crystal; space group; functional; result
Pt3Ag; R-3m; r2SCAN meta-GGA; electronic DOS at the Fermi energy 1.01 per eV per atom
SrSb2O6(10-11) (P-31m)/HfO2(110) (Pca2_1) heterojunction; -; r2SCAN+rVV10 with HSE06 band edges; "valence band step from HfO2 to SrSb2O6 -0.736 eV; conduction band step from HfO2 to SrSb2O6 -1.92 eV"